{"formula": "TiSn3O8", "sg": "Immm", "xc": "r2SCAN meta-GGA", "magnetization M [μB per atom]": 0.00}
{"formula": "Sr2LaPaS6", "sg": "R3", "xc": "r2SCAN+rVV10 shifted to the HSE06 gap", "ordinary index no at 589 nm (E ⊥ c)": 2.41, "refractive index along the c axis at 589 nm": 2.40}
{"formula": "CdZrF6", "sg": "Fm-3m", "case": "(001) facet, 16.9 Å film", "xc": "r2SCAN+rVV10", "surface ionization potential [eV]": 10.15}
{"formula": "LaYZn2As2O2", "sg": "P4mm", "xc": "r2SCAN meta-GGA", "electronic dielectric constant": 8.92, "ionic contribution to the dielectric constant": 15.8, "index of refraction (n)": 2.99, "birefringence": 0.435, "reflectance R (hν < Eg)": 0.248, "electronic polarizability [Å³ per formula unit]": 25.1}
{"formula": "KAgSnCl6", "sg": "P312", "xc": "DFT-LDA", "computed lowest direct bandgap [eV]": 1.308}
{"formula": "AgInSnTe4", "sg": "I-4", "xc": "r2SCAN+rVV10", "Ag c-axis RMS displacement at 298 K [Å]": 0.162, "u_rms of Ag perpendicular to c at 298 K [Å]": 0.163, "In c-axis RMS displacement at 298 K [Å]": 0.130, "u_rms of In perpendicular to c at 298 K [Å]": 0.139, "Sn c-axis RMS displacement at 298 K [Å]": 0.120, "u_rms of Sn perpendicular to c at 298 K [Å]": 0.125}
{"formula": "TiPtAl", "sg": "P63/mmc", "case": "(11-24) facet", "xc": "r2SCAN meta-GGA", "surface energy γ [J m-2]": 1.79}
{"formula": "MgCu2GeTe4", "sg": "I-42m", "case": "at 8 GPa", "xc": "HISS", "volume per atom [Å³/atom]": 25.2}
{"formula": "AlGeO3", "sg": "P-31m", "case": "at 600 K", "xc": "r2SCAN meta-GGA", "median mean free path of heat-carrying phonons [nm]": 72, "v_median of heat-carrying phonons [km/s]": 4.6, "median lifetime of the phonons responsible for heat conduction [ps]": 14}
{"formula": "Hg3Sn3Se4Te2", "sg": "C2/m", "xc": "HSE06 hybrid DFT", "computed Eg [eV]": 0.00}
{"formula": "ordered CoGa0.5Al0.5", "sg": "P4/mmm", "xc": "r2SCAN meta-GGA", "interband imaginary permittivity ε″ at 0.5 eV": 21, "interband imaginary permittivity ε″ at 0.75 eV": 20, "interband imaginary permittivity ε″ at 1 eV": 22, "interband imaginary permittivity ε″ at 1.25 eV": 22, "interband imaginary permittivity ε″ at 1.5 eV": 20, "interband imaginary permittivity ε″ at 2 eV": 21}
{"formula": "TeSe5", "sg": "C2", "case": "holes", "xc": "r2SCAN + SOC", "remark": "The undoped crystal's own electrons and holes change the coefficient by 10 μV/K or more up to 10¹⁸ per cm³ at 900 K, and the second set's often at heavier doping and lower temperature too. Those values hang on the gap, and on giving electrons and holes the same relaxation time. r2SCAN usually makes a gap too narrow. HSE06 gives these bands a gap of 1.30 eV", "Seebeck coefficient α for a doping density of 1e+18/cm³ at 600 K [μV K⁻¹]": 676, "Seebeck coefficient α for a doping density of 1e+19/cm³ at 600 K [μV K⁻¹]": 479, "Seebeck coefficient α for a doping density of 1e+20/cm³ at 600 K [μV K⁻¹]": 283, "Seebeck coefficient α for a doping density of 1e+21/cm³ at 600 K [μV K⁻¹]": 97}
{"formula": "B20 RhGe", "sg": "P213", "case": "electrons", "xc": "HSE06 + SOC", "Seebeck coefficient α for a doping density of 1e+18/cm³ at room temperature [μV K⁻¹]": 16, "Seebeck coefficient α for a doping density of 1e+19/cm³ at room temperature [μV K⁻¹]": 16, "Seebeck coefficient α for a doping density of 1e+20/cm³ at room temperature [μV K⁻¹]": 13, "Seebeck coefficient α for a doping density of 1e+21/cm³ at room temperature [μV K⁻¹]": -21}
{"formula": "Li3CuAt4", "sg": "I-42m", "xc": "HSE06 hybrid DFT", "computed Eg [eV]": 3.20}
{"formula": "Ca2Y4Au4ZnAgIn6", "sg": "Imm2", "xc": "SevenNet-l3i5 (machine-learned potential)", "formation energy [eV atom⁻¹]": -0.65}
{"formula": "Y3Cu2Sn4", "sg": "C2/m", "xc": "r2SCAN meta-GGA", "interband imaginary permittivity ε″ at 0.5 eV": 40, "interband imaginary permittivity ε″ at 0.75 eV": 28, "interband imaginary permittivity ε″ at 1 eV": 27, "interband imaginary permittivity ε″ at 1.25 eV": 24, "interband imaginary permittivity ε″ at 1.5 eV": 24, "interband imaginary permittivity ε″ at 2 eV": 18}
{"formula": "Y5NiSe4", "sg": "I4/m", "xc": "PBEsol+DMFT", "maximum dynamically screened moment of a d shell in the paramagnetic state [Bohr magnetons]": 0.041, "max. d-shell μ_inst [Bohr magnetons]": 1.026, "quasiparticle mass enhancement": 1.020}
{"formula": "In0.625Ga0.375As0.875Sb0.125/Al0.625Ga0.375As0.8125Sb0.1875 interface grown on InP(001)", "xc": "HSE06 + SOC", "valence band offset ΔEv (positive if lower in Al0.625Ga0.375As0.8125Sb0.1875) [eV]": 0.275, "computed band gap of In0.625Ga0.375As0.875Sb0.125 [eV]": 0.347}
{"formula": "La2Au3Al6", "sg": "P-62m", "xc": "r2SCAN meta-GGA", "bare intraband plasma frequency ħω_p [eV]": 3.55, "unscreened plasma energy (minimum over polarisation directions) [eV]": 2.80, "lowest bulk plasmon energy [eV]": 13.43, "solar absorptance at zero transmittance [%]": 44, "visible light transmission (VLT) through a 10 nm film [%]": 23, "bandwidth of hyperbolic dispersion [eV]": 0.00}
{"formula": "C6H11NO2", "sg": "P-1", "xc": "HSE06+BSE", "binding energy of the lowest Q = 0 exciton [eV]": 3.206, "n at 589 nm including e–h interaction": 1.696}
{"formula": "Ta3Mo2Ir", "sg": "Cmmm", "xc": "r2SCAN meta-GGA", "nearest-neighbour bond length d(Ta–Mo) [Å]": 2.74, "nearest-neighbour bond length d(Ta–Ir) [Å]": 2.77}
{"formula": "Hf3ZrBN3", "sg": "Pm-3m", "xc": "r2SCAN meta-GGA", "remark": "metallic, and in good metals electrons carry most of the heat", "bulk modulus divided by modulus of rigidity": 1.41, "longitudinal sound velocity [km/s]": 6.45, "transverse elastic wave velocity vt [km/s]": 3.90, "average sound velocity [km/s]": 4.31, "Debye characteristic temperature [K]": 557, "minimal lattice thermal conductivity (k_min) [W/(m·K)]": 1.5}
{"formula": "Ag4Bi2O5", "sg": "Pnna", "xc": "r2SCAN meta-GGA", "formation energy [eV atom⁻¹]": -0.67}
{"formula": "NbNiIrAl", "sg": "I-4m2", "xc": "r2SCAN meta-GGA", "formation energy [eV atom⁻¹]": -0.62}
{"formula": "ordered ZnSe0.5Te0.5", "sg": "R-3m", "xc": "DFT (PBEsol)", "lowest q = 0 optical phonon frequency ν_opt (minus sign if imaginary) [cm⁻¹]": 31.37}
{"formula": "InAsO4", "sg": "Cmcm", "xc": "r2SCAN meta-GGA", "highest polar longitudinal optical phonon frequency [cm⁻¹]": 940}
{"formula": "Ge2SiN4", "sg": "Fd-3m", "case": "+3% biaxial strain in the (111) plane", "xc": "DFT (PBEsol)", "strain energy [meV/atom]": 32.34, "average in-plane stress (tensile positive) [GPa]": 17.31}
{"formula": "Y2NiCoO6", "sg": "P21/c", "case": "at 600 K", "xc": "r2SCAN+U", "phonon thermal conductivity in the a direction inside one 100 nm grain [W/(m·K)]": 3.0, "lattice thermal conductivity κL of an individual 100 nm crystallite along the b axis [W/(m·K)]": 3.0, "κL along c in a single 100 nm grain [W/(m·K)]": 3.3}
{"formula": "C4H3BrN2", "sg": "P21/c", "xc": "r2SCAN + SOC", "spin splitting of the valence band [meV]": 0.00, "coefficient α of the SOC-induced valence-band spin splitting [eV Å]": 0.00, "conduction-band spin splitting [meV]": 0.00, "SOC-induced spin-splitting parameter α (conduction band) [eV Å]": 0.00}
{"formula": "LiCd2InS4", "sg": "P2/m", "xc": "r2SCAN meta-GGA", "magnetization M [μB per atom]": 0.00}
{"formula": "Ti2At3Cl3", "sg": "P-62m", "xc": "HSE06 hybrid DFT", "computed Eg [eV]": 2.22}
{"formula": "Ba3Np2PuO9", "sg": "C2/m", "xc": "r2SCAN shifted to the HSE06 gap", "n (E ∥ b, λ = 589 nm)": 2.05, "index of refraction at 589 nm for light polarized 27° from the c-axis": 2.07, "refractive index at 589 nm for light polarized at 27° to a": 2.13}